When the tin copper oxide Sn$_3$CuO$_4$ (P4mm, no. 99) is calculated with r2SCAN+rVV10 (remark: another spin order may be lower), the net magnetic moment is 0.98 μB per formula unit. We ran hybrid DFT (HSE06) on the strontium zinc oxide SrZn$_4$O$_5$ (Amm2, no. 38) and found that its net magnetic moment is 0.00 μB per formula unit. When the zirconium titanium nitride Zr$_2$TiN$_4$ (Cmc2$_1$, no. 36) is calculated with DFT (r2SCAN), the net magnetic moment is 0.00 μB per formula unit. We ran hybrid DFT (HSE06) on Na2WO4 (Fd-3m) and found that its net magnetic moment is 0.00 μB per formula unit. We ran r2SCAN+U on TiRu3O6 (P21/c) and found that its net magnetic moment is 0.00 μB per formula unit. When the lithium beryllium nitride LiBeN (P2$_1$/c, no. 14) is calculated with r2SCANh, the net magnetic moment is 0.00 μB per formula unit. We ran r2SCAN+U on the thallium vanadium fluoride Tl$_3$VF$_6$ (R$\bar{3}$m, no. 166) and found that its net magnetic moment is 2.0 μB per formula unit. When the lithium tantalum oxide Li$_3$Ta$_{12}$O$_{31}$ (Pm, no. 6) is calculated with DFT (r2SCAN), the net magnetic moment is 0.00 μB per formula unit. When the nickel bismuth bromide NiBi$_6$Br (C2/m, no. 12) is calculated with r2SCAN+rVV10, the net magnetic moment is 0.00 μB per formula unit. When LiTl2TiCl6 (R-3) is calculated with hybrid DFT (HSE06) (remark: another spin order may be lower), the net magnetic moment is 1.0 μB per formula unit. When CaGe2B2O8 (P-1) is calculated with r2SCAN+rVV10, the net magnetic moment is 0.00 μB per formula unit. We ran hybrid DFT (HSE06) on LaAgTi2O6 (R32) and found that its net magnetic moment is 0.00 μB per formula unit. When Ga$_4$SnSb$_2$Te (I$\bar{4}$, no. 82) is calculated with hybrid DFT (HSE06), the net magnetic moment is 0.00 μB per formula unit. When the cesium potassium chromium chloride Cs$_2$KCrCl$_5$ (I4/mcm, no. 140) is calculated with DFT-PBE, the net magnetic moment is 0.00 μB per formula unit. When L12 TaRh$_3$ (Pm$\bar{3}$m, no. 221) is calculated with OFR2, the net magnetic moment is 0.00 μB per formula unit. We ran DFT-PBEsol on Ga2S3 (Imm2) and found that its net magnetic moment is 0.00 μB per formula unit. When PbBr2 (P-3m1) is calculated with HSE06+D3, the net magnetic moment is 0.00 μB per formula unit. When the iron nitride FeN (I4/mmm, no. 139) is calculated with WC, the net magnetic moment is 0.00 μB per formula unit. When AgMnF4 (P21/c) is calculated with r2SCAN+U, the net magnetic moment is 4.00 μB per formula unit. When Ag2Ni2TeO6 (C2/m) is calculated with HSE12s (remark: other calculations of this phase find no net moment), the net magnetic moment is 4.00 μB per formula unit. We ran r2SCAN+rVV10 on the lithium barium bismuth arsenide Li$_4$Ba$_3$Bi$_2$As$_2$ (Immm, no. 71) and found that its net magnetic moment is 0.00 μB per formula unit. We ran DFT (r2SCAN) on the calcium aluminum antimonide Ca$_5$Al$_5$Sb (P$\bar{6}$m2, no. 187) and found that its net magnetic moment is 0.00 μB per formula unit. When BaHgSn intermetallic (Pnma, no. 62) is calculated with DFT (r2SCAN), the net magnetic moment is 0.00 μB per formula unit. When Ni8Ga (I4/mmm) is calculated with DFT (r2SCAN), the net magnetic moment is 4.18 μB per formula unit.